Simulation summary

## Nb2ZnIn (I4/mmm)
r²SCAN results
Nb 4d orbital occupancy per atom: 4.4
centre of gravity of the occupied Nb 4d states with respect to the Fermi energy: -2.03 eV
Zn 3d orbital occupancy per atom: 9.9
centre of gravity of the occupied Zn 3d states with respect to the Fermi energy: -7.50 eV
In 5s orbital occupancy per atom: 1.1
centre of gravity of the occupied In 5s states with respect to the Fermi energy: -6.73 eV

## YFe2B2 (I4/mmm), neutral Fe vacancy, Fe-rich
r²SCAN results
ΔE_f without atomic relaxation: 3.14 eV
variation of the total magnetic moment: -2.2 μ_B

## Sc4WMn5 (P4/mmm), no spin
HSE results
mean density of states in a window of roughly ±0.4 eV centred on E_F: 0.792 states/eV per atom

## PdGeS3 (C2/m)
r2SCAN+SOC results
remark: The undoped crystal's own electrons and holes change the coefficient by 10 μV/K or more up to 10¹⁸ per cm³ at 900 K, and the second set's often at heavier doping and lower temperature too. Those values hang on the gap, and on giving electrons and holes the same relaxation time. r2SCAN usually makes a gap too narrow
intrinsic electron or hole concentration at 900 K: 6.1e+16 cm⁻³

## Cd3ZnS4 (P-43m), temperature: 300
Boltzmann equation in PET-MAD, on a structure that the potential relaxed and DFT didn't results
coherence fraction κ_C/κ_L at room temperature (MLIP, BTE): 1.47 %
four-phonon scattering fraction for heat-carrying phonons at room temperature (BTE, MLIP): 25.5 %
MLIP-BTE mean free path Λ_50 at 50% thermal conductivity accumulation at room temperature: 143.0 nm
lattice thermal conductivity κ_a at room temperature (Boltzmann transport, ML potential): 10.04 W/(m K)
lattice thermal conductivity along the b axis at room temperature from the Boltzmann transport equation with a machine-learning potential: 10.04 W/(m K)
lattice contribution to the c-axis thermal conductivity at room temperature from Boltzmann transport theory with a machine learning potential (MLP): 10.04 W/(m K)

## 1L-In2Se3-tet/1L-HfNBr
r2SCAN+rVV10 with HSE06 band edges results
conduction band lineup (In2Se3-tet measured from HfNBr): 0.0371 eV

## C14 Laves phase KNa2
SOGGA results
mean density of states in a window of roughly ±0.4 eV centred on E_F: 0.580 states/eV per atom

## Sr6TaO8 (Fm-3m), -2% biaxial strain in the (001) plane
MS-PBEl results
mean density of states in a window of roughly ±0.4 eV centred on E_F: 0.284 states/eV per atom
ΔE vs. the undeformed cell: 7.426 meV atom⁻¹
mean in-plane stress σ_∥ (positive = tensile): -3.196 GPa